Q: What does r²SCAN give for Cs2CrO4 (space group Pnma)?
A: The strongest Raman line is 899 cm-1, the strongest Raman line percent of area is 17, the strongest Raman line efficiency is 74 ×10⁻⁹ per cm per sr, the total Raman efficiency is 420 ×10⁻⁹ per cm per sr and the mean electronic permittivity is 2.81.

Task: estimate the r²SCAN+rVV10 and r²SCAN result for hexagonal CuLa3SiSe7 (space group P63, hexagonal).
Answer: strongest Raman line 224 cm-1, strongest Raman line percent of area 34, strongest Raman line efficiency 940 ×10⁻⁹ per cm per sr, total Raman efficiency 2800 ×10⁻⁹ per cm per sr and mean electronic permittivity 7.57

Task: estimate the r²SCAN result for orthorhombic VCu3Te2S2 (space group Cmm2, orthorhombic).
Answer: strongest Raman line 253 cm-1, strongest Raman line percent of area 30, strongest Raman line efficiency 6300 ×10⁻⁹ per cm per sr, total Raman efficiency 21000 ×10⁻⁹ per cm per sr and mean electronic permittivity 8.73

Task: estimate the r²SCAN result for geikielite (MgTiO3) (space group R-3).
Answer: strongest Raman line 717 cm-1, strongest Raman line percent of area 38, strongest Raman line efficiency 370 ×10⁻⁹ per cm per sr, total Raman efficiency 980 ×10⁻⁹ per cm per sr and mean electronic permittivity 4.38

Q: What does r²SCAN give for monoclinic WO5Se (space group Cc, monoclinic)?
A: The strongest Raman line is 54 cm-1, the strongest Raman line percent of area is 24, the strongest Raman line efficiency is 1400 ×10⁻⁹ per cm per sr, the total Raman efficiency is 5600 ×10⁻⁹ per cm per sr and the mean electronic permittivity is 4.42.

Task: estimate the r²SCAN+rVV10 and r²SCAN result for MgCdSe2 (space group Cm).
Answer: strongest Raman line 53 cm-1, strongest Raman line percent of area 35, strongest Raman line efficiency 150 ×10⁻⁹ per cm per sr, total Raman efficiency 440 ×10⁻⁹ per cm per sr and mean electronic permittivity 5.14

Task: estimate the r²SCAN result for hexagonal In2BP3O12 (space group P63/m, hexagonal).
Answer: strongest Raman line 329 cm-1, strongest Raman line percent of area 29, strongest Raman line efficiency 54 ×10⁻⁹ per cm per sr, total Raman efficiency 180 ×10⁻⁹ per cm per sr and mean electronic permittivity 2.72

Task: estimate the r²SCAN result for tetragonal AlInZnS4 (space group I-4, tetragonal).
Answer: strongest Raman line 216 cm-1, strongest Raman line percent of area 43, strongest Raman line efficiency 810 ×10⁻⁹ per cm per sr, total Raman efficiency 1900 ×10⁻⁹ per cm per sr and mean electronic permittivity 5.10

Q: What does r²SCAN give for wurtzite magnesium sulfide?
A: The strongest Raman line is 322 cm-1, the strongest Raman line percent of area is 50, the strongest Raman line efficiency is 16 ×10⁻⁹ per cm per sr, the total Raman efficiency is 32 ×10⁻⁹ per cm per sr and the mean electronic permittivity is 3.76.
Experiment gives MgS (rock-salt, Fm-3m) an electronic permittivity of 5.11.

Q: What does r²SCAN give for orthorhombic SnZnAsP (space group I212121, orthorhombic)?
A: The strongest Raman line is 210 cm-1, the strongest Raman line percent of area is 35, the strongest Raman line efficiency is 9500 ×10⁻⁹ per cm per sr, the total Raman efficiency is 27000 ×10⁻⁹ per cm per sr and the mean electronic permittivity is 11.94.

Q: What does r²SCAN give for benitoite-type TlGe3TaO9?
A: The strongest Raman line is 460 cm-1, the strongest Raman line percent of area is 26, the strongest Raman line efficiency is 130 ×10⁻⁹ per cm per sr, the total Raman efficiency is 510 ×10⁻⁹ per cm per sr and the mean electronic permittivity is 3.38.

Q: What does r²SCAN give for tetragonal magnesium tin nitride (space group I-42d, tetragonal)?
A: The strongest Raman line is 559 cm-1, the strongest Raman line percent of area is 63, the strongest Raman line efficiency is 730 ×10⁻⁹ per cm per sr, the total Raman efficiency is 1200 ×10⁻⁹ per cm per sr and the mean electronic permittivity is 5.65.

Task: estimate the r²SCAN result for tetragonal BeZnSe2 (space group P-4m2, tetragonal).
Answer: strongest Raman line 104 cm-1, strongest Raman line percent of area 54, strongest Raman line efficiency 310 ×10⁻⁹ per cm per sr, total Raman efficiency 580 ×10⁻⁹ per cm per sr and mean electronic permittivity 5.97

Q: What does r²SCAN give for monoclinic Al14Ca11O32 (space group C2, monoclinic)?
A: The strongest Raman line is 521 cm-1, the strongest Raman line percent of area is 10, the strongest Raman line efficiency is 6.3 ×10⁻⁹ per cm per sr, the total Raman efficiency is 63 ×10⁻⁹ per cm per sr and the mean electronic permittivity is 2.55.

Task: estimate the r²SCAN result for monoclinic Al2GaN3 (space group Cc, monoclinic).
Answer: strongest Raman line 664 cm-1, strongest Raman line percent of area 17, strongest Raman line efficiency 19 ×10⁻⁹ per cm per sr, total Raman efficiency 110 ×10⁻⁹ per cm per sr and mean electronic permittivity 4.61

Task: estimate the r²SCAN result for ZnBeS2 (space group P-4m2).
Answer: strongest Raman line 151 cm-1, strongest Raman line percent of area 46, strongest Raman line efficiency 130 ×10⁻⁹ per cm per sr, total Raman efficiency 280 ×10⁻⁹ per cm per sr and mean electronic permittivity 5.21